Calculated properties

| formula | symmetry | theory | result |
|---|---|---|---|
| Cu7 Rh1(111) surface | Fm-3m, no. 225 | RPBE | RPBE ΔE_ads(*C) 2.90 eV |
| Pd2 Pt1 Zn3(131) surface | Cmmm, no. 65 | RPBE | RPBE ΔE_ads(*C) 3.95 eV; CH3 adsorption energy using the revised PBE functional of Hammer, Hansen and Nørskov 0.94 eV; ΔE_C* − ΔE_CH3* from RPBE 3.01 eV |
| La1 Pt2 Si1(131) surface | Cmcm, no. 63 | RPBE | RPBE ΔE_ads(*C) 3.20 eV; CH3 adsorption energy using the revised PBE functional of Hammer, Hansen and Nørskov 0.16 eV; ΔE_C* − ΔE_CH3* from RPBE 3.04 eV |